First-principles data

r2SCAN+rVV10 run on ordered W₀.₇₅Mo₀.₂₅SeS (P-6m2) finished: W 5d electron count per atom (filled states) = 5.0, centre of gravity of the occupied W 5d states with respect to the top of the valence band = -3.39 eV, Mo 4d electron count per atom (filled states) = 5.1, centre of gravity of the occupied Mo 4d states with respect to the top of the valence band = -3.88 eV, Se 4p electron count per atom (filled states) = 4.2, centre of gravity of the occupied Se 4p states with respect to the top of the valence band = -3.61 eV
r2SCAN+rVV10 with HSE06 band edges run on Bi₂TeO₅(100) [Aem2] covered by Ba₄Sb₂O(001) [I4/mmm] finished: valence band offset (Ba₄Sb₂O relative to Bi₂TeO₅) = 2.09 eV, conduction band offset (Ba₄Sb₂O relative to Bi₂TeO₅) = -0.04 eV
r2SCAN+rVV10 with HSE06 band edges run on GeSb₂Te₄ (R3m), As-on-Ge substitution (remark: further charges may be stable) finished: (+1/0) defect level above the top of the valence band = 0.40 eV, (+1/0) defect level below the bottom of the conduction band = 0.00 eV
r2SCAN+rVV10 run on RbAmS₄ (P4/nbm) finished: volume per atom = 24.6 A^3/atom
G0W0+BSE run on PNO₂F₆ (C2/m), at a pressure of 0.5 GPa finished: exciton binding energy (lowest direct state) = 3.192 eV, lowest bright exciton energy = 7.588 eV, refractive index n at 589 nm with electron-hole interaction = 1.378
r²SCAN run on La₂Pd₂Pt₆Sb (Amm2) finished: color coordinate L* = 79, CIE a* = 2, CIELAB yellow-blue coordinate b* = 3, CIELAB chroma = 4
MACE-MPA-0 (machine-learned potential) run on In5PSb4 (R3m), +3% biaxial strain in the (0001) plane finished: lowest Γ-point phonon frequency excluding acoustic modes (imaginary reported as negative) = 26.84 cm⁻¹
r²SCAN run on PdIrO₄ (P2/m) finished: G = 94 GPa, Young's modulus = 243 GPa
r²SCAN run on Ba₂ScTiS₆ (R-3m) finished: electronic density of states at the Fermi level N(EF) = 0.52 per eV per atom
HSE06+SOC run on tetragonal Rb₂TeBr₆, free holes finished: 900 K Seebeck coefficient when doped to 1e+18 carriers per cubic centimeter = 748 uV/K, 900 K Seebeck coefficient when doped to 1e+19 carriers per cubic centimeter = 550 uV/K, 900 K Seebeck coefficient when doped to 1e+20 carriers per cubic centimeter = 351 uV/K, 900 K Seebeck coefficient when doped to 1e+21 carriers per cubic centimeter = 145 uV/K
HSE06+SOC run on BiSc₃S₆ (P2₁/m), free holes finished: 600 K Seebeck coefficient when doped to 1e+18 carriers per cubic centimeter = 614 uV/K, 600 K Seebeck coefficient when doped to 1e+19 carriers per cubic centimeter = 416 uV/K, 600 K Seebeck coefficient when doped to 1e+20 carriers per cubic centimeter = 224 uV/K, 600 K Seebeck coefficient when doped to 1e+21 carriers per cubic centimeter = 74 uV/K
r²SCAN run on La₂IrPt₃Ge₄ (P-4m2) finished: spin polarization at the Fermi level = 4 %
r²SCAN run on Y₂Cu₅Al₅(001) surface (Pmmm) finished: r2SCAN molecular adsorption energy of N₂ = -1.21 eV
r2SCAN+rVV10 run on TlCaSeBr (R3m) finished: heat of formation = -1.61 eV per atom
r²SCAN run on ordered Ta₁.₅Nb₁.₅Rh (Pmm2) finished: elastic modulus c11 = 438 GPa, elastic modulus c12 = 118 GPa, elastic modulus c13 = 123 GPa, elastic modulus c22 = 445 GPa, elastic modulus c23 = 113 GPa, elastic modulus c33 = 440 GPa
r²SCAN run on Mg₄In₂N (I4₁/amd) finished: electrical resistivity along the a axis at 300 K = 8.3 micro-ohm cm, c-axis resistivity at 300 K = 67 micro-ohm cm
r²SCAN run on Mg2AgIn3 (Pmm2) finished: volume per atom = 22.8 A^3/atom
HSE06 run on β-Si3N4 (P63/m), B on Si's site next to Mg on Si's site (remark: the host may rearrange around B_Si–Mg_Si(+1)) finished: (+1/0) defect level above the top of the valence band = 0.19 eV, (+1/0) defect level below the bottom of the conduction band = 5.59 eV
r2SCAN+rVV10 run on C₁₂H₁₃N₃S (P-1) finished: heat of formation = 0.02 eV per atom
r²SCAN run on Zr₁₁Ni₄Zn₉ (Cmmm) finished: net magnetic moment μ = 0.08 Bohr magnetons per atom
r2SCAN+rVV10 run on Mn₂TaSe₆ (C2/m) (remark: metallic, and in good metals electrons carry most of the heat) finished: bulk/shear modulus ratio = 1.67, longitudinal sound velocity = 3.20 km/s, S-wave velocity VS = 1.84 km/s, average sound velocity = 2.05 km/s, Debye temperature TD = 218 K, minimum lattice thermal conductivity κ_min = 0.49 W/m-K
r²SCAN run on ordered Hf₀.₅Zr₀.₅Ru(331) surface (Fm-3m) finished: E_vac − EF = 3.76 eV
r²SCAN run on ordered Ag₂Si₀.₅Ge₀.₅S₃ (Cm) finished: hole effective mass (harmonic mean over directions) = 1.003 m0
HSE06 run on TiTe₄(110) surface (P4/mcc), 13.7-Å-thick slab (remark: doubtful: it includes the strain energy of another functional's geometry) finished: surface energy = 0.07 J/m^2